DFT results

Calculations on a self-trapped hole (STH) in RbMgAsI<sub>6</sub> [P312, trigonal] with r2SCAN+rVV10 yield a trapping energy of 0.43 eV, a level above valence band of 1.73 eV and a distortion energy of 1.30 eV. Calculations on a self-trapped hole (STH) in BaPr<sub>2</sub>Sc<sub>2</sub>O<sub>7</sub> (barium praseodymium scandium oxide) [P4<sub>2</sub>/mnm, tetragonal] with r²SCAN yield a trapping energy of 0.47 eV, a level above valence band of 1.22 eV, a distortion energy of 0.75 eV and a hopping barrier of 0.21 eV. With r²SCAN, we obtain for a self-trapped electron in CaTiSiO5 [C2/c] a trapping energy of 0.60 eV, a level below conduction band of 1.57 eV, a distortion energy of 0.97 eV and a hopping barrier of 0.17 eV. Calculations on a self-trapped hole in Pb4ZrTi3O12 [I4mm] with r²SCAN (remark: no self-trapped carrier was found) yield a trapping energy of 0.00 eV. With r²SCAN, we obtain for a self-trapped hole (STH) in BiCoSe (bismuth cobalt selenide) [P2<sub>1</sub>3, cubic] (remark: no self-trapped carrier was found) a trapping energy of 0.00 eV. Calculations on a small electron polaron in La<sub>3</sub>CuO<sub>2</sub>S<sub>3</sub> [Pnma, orthorhombic] with r²SCAN (remark: no self-trapped carrier was found) yield a trapping energy of 0.00 eV. With r2SCAN+rVV10, we obtain for a self-trapped hole (STH) in CdZnTe<sub>2</sub> (cadmium zinc telluride) [R3m, rhombohedral] (remark: no self-trapped carrier was found) a trapping energy of 0.00 eV. Calculations on a self-trapped hole (STH) in wurtzite indium arsenide [P6<sub>3</sub>mc, hexagonal] with r2SCAN+rVV10 (remark: no self-trapped carrier was found) yield a trapping energy of 0.00 eV. With r²SCAN, we obtain for a self-trapped hole (STH) in Ba<sub>3</sub>Bi<sub>2</sub>(PO<sub>4</sub>)<sub>4</sub> [C2/c, monoclinic] a trapping energy of 1.18 eV, a level above valence band of 2.66 eV and a distortion energy of 1.48 eV. Calculations on a small electron polaron in Hg<sub>2</sub>BeTe<sub>3</sub> (mercury beryllium telluride) [Cmc2<sub>1</sub>, orthorhombic] with r2SCAN+rVV10 (remark: no self-trapped carrier was found) yield a trapping energy of 0.00 eV. With r²SCAN, we obtain for a self-trapped hole (STH) in bixbyite scandia a trapping energy of 0.44 eV, a level above valence band of 1.54 eV and a distortion energy of 1.10 eV. Calculations on a small electron polaron in rosiaite-type calcium metaantimonate with r²SCAN (remark: no self-trapped carrier was found) yield a trapping energy of 0.00 eV.